Simulation summary

According to r2SCAN, ScIrCoB2 in I-4m2 has a cell volume V of 112.4 Å³ and a number of atoms in the cell of 10.
At the PBE level, ZrTi$_{2}$HfSi$_{4}$ in Pmmm shows a cell volume (8 atoms) of 130.2 Å³ and a volume per atom of 16.28 Å³.
According to PBEsol, GeSb2Se4 in R-3m has a cell volume V (hexagonal axes, 21 atoms) of 492.5 Å³.
At the r2SCAN level, LaYAl2O6 in I-42m shows a unit cell volume of 209.8 Å³ and a number of atoms in the cell of 20.
At the PET-OMat-S (machine-learned potential) level, RhFeAs$_{2}$ in Pmn2$_{1}$ shows a cell volume V (8 atoms) of 117.9 Å³.
At the r2SCAN level, TiCaH$_{5}$ in Imma shows a unit cell volume (Z = 4) of 314.8 Å³.
According to r²SCAN+rVV10, Rh2Sb in Pnma has a unit-cell volume of 191.2 Å³ and a number of formula units Z of 4.
At the PET-OMat-S+D3(BJ) (machine-learned potential) level, novgorodovaite (CaCH$_{2}$O$_{3}$Cl) shows a volume of the unit cell of 376.5 Å³ and a number of formula units Z of 4.
At the r2SCAN level, CoSc$_{5}$ in C2/m shows a volume of the unit cell (12 atoms) of 262.4 Å³.
At the PET-OMat-S+D3(BJ) (machine-learned potential) level, ZnCdMgS$_{3}$ in P3m1 shows a unit cell volume (12 atoms) of 266.8 Å³.
At the r2SCAN level, Hf$_{2}$CaSnO$_{6}$ in Amm2 shows a unit-cell volume of 277.9 Å³ and a number of atoms in the cell of 20.
At the PBEsol level, InBa$_{3}$N in Pm$\bar{3}$m shows a volume of the unit cell of 165.1 Å³ and a number of formula units Z of 1.
At the HSE06+D3(BJ) level, Nb$_{2}$PdS$_{4}$Se$_{2}$ in C2/m shows a unit cell volume of 336.6 Å³, a number of formula units Z of 2 and a volume per atom of 18.70 Å³.
At the r2SCAN level, InMgCa in Pnma shows a conventional cell volume (12 atoms) of 330.0 Å³.
According to SevenNet-0 (machine-learned potential), ScLaMgO$_{4}$ in I4mm has a unit cell volume of 176.8 Å³ and a number of formula units Z of 2.
At the PBEsol level, Mg$_{5}$SSe$_{2}$Te$_{2}$ in Imm2 shows a unit cell volume (20 atoms) of 560.2 Å³.
According to r2SCAN, SnZn$_{3}$Se$_{4}$ in I$\bar{4}$2m has a unit cell volume (16 atoms) of 416.5 Å³.
According to r2SCAN, Ga$_{3}$YGe in P6$_{3}$mc has a unit cell volume of 217.4 Å³ and a number of formula units Z of 2.
At the r2SCAN level, ZrCs$_{2}$Cl$_{6}$ in P$\bar{3}$m1 shows a unit-cell volume (9 atoms) of 282.7 Å³ and a volume per atom of 31.42 Å³.
At the r2SCAN level, TiGa$_{2}$O$_{4}$ in P2/m shows a unit cell volume of 90.23 Å³ and a number of atoms in the cell of 7.
According to PBE, wurtzite BP has a conventional cell volume of 47.98 Å³ and a number of atoms in the cell of 4.
At the r²SCAN+rVV10 level, Rb$_{2}$OHBr in P2$_{1}$/m shows a cell volume of 254.6 Å³ and a number of formula units Z of 2.
According to PBE, TmNiB4 in Pbam has a unit cell volume of 225.6 Å³, a number of atoms in the cell of 24 and a volume per atom of 9.400 Å³.
According to r2SCAN, BiBa$_{2}$SbO$_{6}$ in Cm has a conventional cell volume (40 atoms) of 635.7 Å³ and a volume per atom of 15.89 Å³.